PBEsol+DMFT run on Pd6Cu in C2/m finished: Sommerfeld coefficient γ = 30.422 mJ/(mol K²)
r2SCAN run on BaNiN3 in C2/m finished: molar heat capacity at constant volume at 50 K = 31.0 J/(mol K), molar heat capacity at constant volume at 100 K = 55.5 J/(mol K), molar heat capacity at constant volume at 200 K = 82.5 J/(mol K), molar heat capacity at constant volume at 298 K = 96.5 J/(mol K), molar heat capacity at constant volume at 600 K = 112.0 J/(mol K), molar heat capacity at constant volume at 1000 K = 118.5 J/(mol K)
r2SCAN run on MgIrGa4 in Pmma finished: formation energy relative to the convex hull = 36 meV per atom, cohesion energy = 3.70 eV/atom, DOS at the Fermi level = 0.17 per eV per atom, Sommerfeld parameter γ from the bare DOS at EF = 2.46 mJ/(mol K²), mass density = 8.01 g/cc, SOC-corrected formation energy = -0.326 eV/atom
r2SCAN run on Y2NiPt3Ge4 in P-4m2 finished: formation energy relative to the convex hull = 24 meV per atom, cohesion energy = 5.42 eV/atom, DOS at the Fermi level = 0.59 per eV per atom, Sommerfeld parameter γ from the bare DOS at EF = 13.9 mJ/(mol K²), mass density = 10.33 g/cc, SOC-corrected formation energy = -0.866 eV/atom
r2SCAN run on TbFe4P12 in Im-3 finished: formation energy relative to the convex hull = 24 meV per atom, DOS at the Fermi level = 0.37 per eV per atom, Sommerfeld parameter γ from the bare DOS at EF = 15.0 mJ/(mol K²), mass density = 5.36 g/cc
r2SCAN run on SrMg2In in P4/nmm finished: formation energy relative to the convex hull = 79 meV per atom, cohesion energy = 2.15 eV/atom, DOS at the Fermi level = 0.48 per eV per atom, Sommerfeld parameter γ from the bare DOS at EF = 4.52 mJ/(mol K²), mass density = 3.47 g/cc
r2SCAN run on TiAl12 in Im-3 finished: formation energy relative to the convex hull = 80 meV per atom, cohesion energy = 3.73 eV/atom, DOS at the Fermi level = 0.66 per eV per atom, Sommerfeld parameter γ from the bare DOS at EF = 20.4 mJ/(mol K²), mass density = 2.81 g/cc
r²SCAN+rVV10 run on Sr6IrBi2 in P-62m finished: formation energy relative to the convex hull = 66 meV per atom, cohesion energy = 3.37 eV/atom, DOS at the Fermi level = 0.29 per eV per atom, Sommerfeld parameter γ from the bare DOS at EF = 6.12 mJ/(mol K²), mass density = 5.94 g/cc
r2SCAN run on W2Al3Ge in P1 finished: formation energy relative to the convex hull = 48 meV per atom, cohesion energy = 5.19 eV/atom, DOS at the Fermi level = 0.23 per eV per atom, Sommerfeld parameter γ from the bare DOS at EF = 3.18 mJ/(mol K²), mass density = 9.61 g/cc, SOC-corrected formation energy = -0.078 eV/atom
r2SCAN run on BaFeN2 in Cmce finished: molar heat capacity at constant volume at 50 K = 20.8 J/(mol K), molar heat capacity at constant volume at 100 K = 42.4 J/(mol K), molar heat capacity at constant volume at 200 K = 67.2 J/(mol K), molar heat capacity at constant volume at 298 K = 80.0 J/(mol K), molar heat capacity at constant volume at 600 K = 93.6 J/(mol K), molar heat capacity at constant volume at 1000 K = 97.2 J/(mol K)
PBEsol+DMFT run on Co4PtNi4 in I4/mmm finished: Sommerfeld coefficient γ = 192.78 mJ/(mol K²)
r2SCAN run on Zr3NiAl3Ge2 in P-62m finished: formation energy relative to the convex hull = 29 meV per atom, cohesion energy = 5.20 eV/atom, DOS at the Fermi level = 0.49 per eV per atom, Sommerfeld parameter γ from the bare DOS at EF = 10.35 mJ/(mol K²), mass density = 6.11 g/cc
r2SCAN run on YMg2Ni2 in I4/mmm finished: formation energy relative to the convex hull = 84 meV per atom, cohesion energy = 3.54 eV/atom, DOS at the Fermi level = 0.62 per eV per atom, Sommerfeld parameter γ from the bare DOS at EF = 7.30 mJ/(mol K²), mass density = 4.64 g/cc
PBEsol+DMFT run on Ba4NiAgO8 in Cmmm, +1% axial strain in the [100] direction finished: Sommerfeld coefficient γ = 3.81 mJ/(mol K²)
r2SCAN run on Y2Pd4InGa3 in P-4m2 finished: formation energy relative to the convex hull = 34 meV per atom, cohesion energy = 4.36 eV/atom, DOS at the Fermi level = 0.56 per eV per atom, Sommerfeld parameter γ from the bare DOS at EF = 13.3 mJ/(mol K²), mass density = 8.13 g/cc
PBEsol+DMFT run on Ti2BiAs in R-3m, using the Zr2BiAs cell parameters finished: Sommerfeld coefficient γ = 8.040 mJ/(mol K²)